Simulation summary

With PET-MAD-S 1.6 (machine-learned potential), we obtain for Na2 O3 Ti1 (Imm2, No. 44) a cell volume V of 139.8 Å³ and a number of formula units Z of 2.
Calculations on TiNbNi2Cd2 (P-3m1) with DFT (PBEsol) yield a cell volume V of 90.37 Å³ and a number of formula units Z of 1.
Calculations on Ge1 Si11 (P31m, No. 157) with PET-OMAD-S (machine-learned potential) yield a cell volume V (Z = 1) of 242.6 Å³.
Calculations on diamond-cubic germanium (Fd-3m, No. 227) with GFN1-xTB (tight binding) yield a cell volume V of 195.0 Å³ and a number of atoms in the cell of 8.
With DFT (PBEsol), we obtain for K4STe (R-3m) a cell volume V (hexagonal axes) of 691.8 Å³ and a number of atoms in the cell of 18.
Calculations on Pb4 Sn3 Te7 (R3m, No. 160) with r2SCAN meta-GGA yield a cell volume V (hexagonal axes) of 1420 Å³, a number of formula units Z of 3 and a volume per atom of 33.81 Å³.
With r2SCAN meta-GGA, we obtain for Be4 Hg1 Te4 (R3m, No. 160) a cell volume V (hexagonal axes, Z = 3) of 657.7 Å³.
Calculations on Au4Si (I-42m) with HSE06 hybrid DFT yield a cell volume V (10 atoms) of 180.4 Å³.
Calculations on yttrium dicarbide (P6/mmm, No. 191) with MACE-MPA-0 (machine-learned potential) yield a cell volume V of 30.53 Å³, a number of formula units Z of 1 and a volume per atom of 10.18 Å³.
Calculations on C4 Hf1 Si1 Ti6 (P-6m2, No. 187) with PET-MAD-S 1.6 (machine-learned potential) yield a cell volume V (Z = 1) of 155.4 Å³.
With PET-OMat-S (machine-learned potential), we obtain for C2 Co1 Mn1 O6 (R-3, No. 148) (remark: not the ground state) a cell volume V (hexagonal axes, Z = 3) of 306.2 Å³.
With LAK, we obtain for wurtzite zinc sulfide (P6₃mc, No. 186) a cell volume V (Z = 2) of 81.50 Å³ and a volume per atom of 20.37 Å³.
Calculations on Al2 Ga3 In5 Sb10 (Pm, No. 6) with r2SCAN meta-GGA yield a cell volume V of 641.3 Å³ and a number of formula units Z of 1.
With PET-OMat-S (machine-learned potential), we obtain for Hg1 Pb1 S2 (R3m, No. 160) a cell volume V (hexagonal axes) of 377.0 Å³ and a number of formula units Z of 3.
With r2SCAN meta-GGA, we obtain for lanthanum monosilicide (Cmcm, No. 63) a cell volume V of 207.4 Å³ and a number of atoms in the cell of 8.
With r2SCAN+rVV10, we obtain for Rh1 Sn1 Y1 (P-62m, No. 189) a cell volume V of 186.3 Å³ and a number of formula units Z of 3.